Simulation summary

| Compound | Symmetry | Theory | Net moment [μB/atom] |
|---|---|---|---|
| H17 La3 Ni10 | P-31m, No. 162 | DFT-PBEsol | 0.00 |